Calculated properties

KNaSe [P4/nmm] was studied in r2SCAN+rVV10, where its net magnetic moment μ equals 0.00 μ_B/atom. BeCu2Mg2Si [No. 63] was studied in r2SCAN, where its net magnetic moment μ equals 0.00 μ_B/atom. Within r2SCAN+rVV10, Na3AlF6 [P-31c] is found to have a net magnetic moment μ of 0.00 μ_B/atom. Cs2La2Ti3O10 [I4/mmm] was studied in r2SCAN, where its net magnetic moment μ equals 0.00 μ_B/atom. Gd3NCl6 [C2/m] was studied in r2SCAN+rVV10 (remark: the magnetic order is undecided), where its net magnetic moment μ equals 0.70 μ_B/atom. WLiRb2Cl6 [No. 225] was studied in r2SCAN+rVV10, where its net magnetic moment μ equals 0.00 μ_B/atom. tin(II) monofluorophosphate [No. 147] was studied in r2SCAN+rVV10, where its net magnetic moment μ equals 0.00 μ_B/atom. Within r2SCAN+rVV10, BiPb2I [No. 166] is found to have a net magnetic moment μ of 0.00 μ_B/atom. Within PBEsol, Be3Rh [No. 194] is found to have a net magnetic moment μ of 0.00 μ_B/atom. Within r2SCAN+D4, La2CCl2 [No. 166] is found to have a net magnetic moment μ of 0.00 μ_B/atom. TlAl2O6As [No. 82] was studied in r2SCAN+rVV10, where its net magnetic moment μ equals 0.00 μ_B/atom. Within r2SCAN, ThGdCN [No. 123] (remark: the magnetic order is undecided) is found to have a net magnetic moment μ of 1.72 μ_B/atom.